Calculated properties

r2SCAN+rVV10 predicts that Cs3SbS4 (space group Pnma, orthorhombic) (at 300 K) has a median free path (heat carriers) of 5.2 nm, a median speed (heat carriers) of 1.2 km/s and a median lifetime (heat carriers) of 4.6 ps.
DFT-r2SCAN predicts that BiIrSe (space group P213) (at 600 K) has a median free path (heat carriers) of 60 nm, a median speed (heat carriers) of 2.2 km/s and a median lifetime (heat carriers) of 26 ps.
DFT-r2SCAN predicts that AuGeSiP3 (space group Cm, monoclinic) (at 600 K) has a median free path (heat carriers) of 56 nm, a median speed (heat carriers) of 2.7 km/s and a median lifetime (heat carriers) of 21 ps.
DFT-r2SCAN gives La6WO12 (space group R-3, rhombohedral) (at 600 K) a median free path (heat carriers) of 14 nm, a median speed (heat carriers) of 2.6 km/s and a median lifetime (heat carriers) of 5.2 ps.
r2SCAN+rVV10 predicts that Ba2Zr3S8 (space group C2/m, monoclinic) (at 600 K) has a median free path (heat carriers) of 20 nm, a median speed (heat carriers) of 2.3 km/s and a median lifetime (heat carriers) of 7.8 ps.
r2SCAN+rVV10 gives FeVSe2 (space group P-4m2, tetragonal) (at 300 K) a median free path (heat carriers) of 49 nm, a median speed (heat carriers) of 2.1 km/s and a median lifetime (heat carriers) of 19 ps.
DFT-r2SCAN gives SrSnIrO6 (space group P-31c) (at 300 K) a median free path (heat carriers) of 31 nm, a median speed (heat carriers) of 2.4 km/s and a median lifetime (heat carriers) of 13 ps.
r2SCAN+rVV10 predicts that NbSe2Cl2 (space group P-1, triclinic) (at 300 K) has a median free path (heat carriers) of 56 nm, a median speed (heat carriers) of 2.5 km/s and a median lifetime (heat carriers) of 19 ps.
DFT-r2SCAN gives Mg6HfS8 (space group Fm-3m, cubic) (at 300 K) a median free path (heat carriers) of 11 nm, a median speed (heat carriers) of 2.7 km/s and a median lifetime (heat carriers) of 5.7 ps.
r2SCAN+rVV10 gives Ba2MgSb2 (space group Ibam, orthorhombic) (at 300 K) a median free path (heat carriers) of 17 nm, a median speed (heat carriers) of 1.6 km/s and a median lifetime (heat carriers) of 9.9 ps.
DFT-r2SCAN gives YbPO4 (space group I41/amd) (at 600 K) a median free path (heat carriers) of 28 nm, a median speed (heat carriers) of 3.3 km/s and a median lifetime (heat carriers) of 8.3 ps.
r2SCAN+rVV10 gives Pt2SnSe6 (space group C2/m, monoclinic) (at 300 K) a median free path (heat carriers) of 92 nm, a median speed (heat carriers) of 2.3 km/s and a median lifetime (heat carriers) of 35 ps.